SevenNet-0 (machine-learned potential) predicts that Ga2NbZr3N2 [P3m1, No. 156] has a unit cell volume (Z = 1) of 127.9 Å³. r2SCAN predicts that Ag2NiAl3 [P3m1] has a unit cell volume (6 atoms) of 91.23 Å³. r²SCAN+rVV10 predicts that LiMg4Pd4GeSb3 [Pmm2] has a unit cell volume (Z = 1) of 244.5 Å³. PET-OMat-S (machine-learned potential) predicts that B5N3As2 [Imm2, No. 44] has a unit cell volume of 174.8 Å³ and a number of formula units Z of 2.